formula, method, remark, phonon entropy S_ph (T = 300 K) [k_B per atom], zero-point energy [meV/atom]
glassy Sb–Te (35 at.% Sb and 65 at.% Te), r2SCAN+rVV10, a learned potential made the glass, 6.13, 16.4